DFT results

Q: What does r2SCAN+SOC give for tetragonal TaCoRu2 in P4/mmm?
A: The orbital moments (spins along c, Co) is 0.079 μB and the orbital moments (spins along a, Co) is 0.076 μB.

Task: estimate the r2SCAN+U result for Sr2MnMoO6 in C2/c.
Answer: computed least direct gap 1.19 eV

Task: estimate the DFT-r2SCAN result for orthorhombic Fe3NiB2 in Fmm2.
Answer: magnetic moment 1.23 μB per atom

Q: What does DFT-HSE06 give for a (11-20)-oriented surface of hexagonal KZnAs in P63/mmc (outermost layer a half layer of KZnAs, subsurface KZnAs, from the bulk band edges)?
A: The surface electron affinity is 2.70 eV.

Q: What does DFT (LDA) give for hexagonal CsMnBr3 (cesium manganese bromide) in P63/mmc?
A: The bulk modulus is 22 GPa.

Task: estimate the DFT-r2SCAN result for orthorhombic V5CrMn6 in Immm.
Answer: formation energy -0.20 eV per atom

Task: estimate the r2SCAN+U result for monoclinic Ba3PaV2O9 in Cm.
Answer: mean Bader charge (Ba) 1.58 e, mean Bader charge (Pa) 2.83 e, mean Bader charge (V) 2.08 e and mean Bader charge (O) -1.30 e

Q: What does DFT-r2SCAN give for rhombohedral LiY2SbO6 in R3?
A: The density is 5.12 g/cm³, the energy above competing phases is 117 meV/atom and the cohesive energy is 5.74 eV/atom.

Q: What does HSE06+SOC give for conduction-band electrons in monoclinic Cu2HgSnSe2S2 in C2?
A: The Seebeck coefficient at 300 K (doping 1e+18 per cm³) is -178 μV/K and the Seebeck coefficient at 300 K (doping 1e+19 per cm³) is -64 μV/K.

Q: What does DFT-r2SCAN give for Ca2FeN2 in C2/m (at 600 K)?
A: The median free path (heat carriers) is 18 nm, the median speed (heat carriers) is 3.5 km/s and the median lifetime (heat carriers) is 4.6 ps.

Q: What does mBJ give for Al4As3Sb in R3m?
A: The computed band gap is 1.29 eV.

Q: What does DFT-HSE06 give for the point defect O(i) in orthorhombic BaGeOF4 in Pbcm?
A: The transition level above valence band (+2/+1) is 0.15 eV, the transition level below conduction band (+2/+1) is 6.13 eV, the transition level above valence band (+1/0) is 1.27 eV, the transition level below conduction band (+1/0) is 5.01 eV, the transition level above valence band (0/-2) is 3.65 eV and the transition level below conduction band (0/-2) is 2.63 eV.

Q: What does rVV10 give for a sheet of BiSbSe2Te in P21/m (2 layers)?
A: The cleavage energy is 0.43 J/m².

Task: estimate the r2SCAN+rVV10 result for the In(101)/Sr-ended orthorhombic perovskite-structured SrZrO3(101) interface (remark: this method failed a lab check: a work of adhesion's change between two substrates).
Answer: work of separation 0.77 J/m² and work of adhesion (at most twice the metal's surface energy) 0.77 J/m²

Q: What does DFT-r2SCAN give for Na2RhTeO6 in R3?
A: The electron density of states mass is 22 m_e, the effective density of conduction states at 300 K is 2.5e+21 per cm³, the distance to the next conduction band of its spin is 0.01 eV, the hole mass is 40 m_e, the hole density of states mass is 18 m_e and the effective density of valence states at 300 K is 1.9e+21 per cm³.

Q: What does r2SCAN+rVV10 shifted to the HSE06 gap give for C21H13NOS2 in P-1?
A: The computed onset above band gap is 0.33 eV, the onset of direct absorption at 10 per μm is 2.42 eV, the direct absorption at 589 nm is 0.13 per μm and the efficiency of an ideal solar cell 0.5 μm thick by direct absorption is 14.6 %.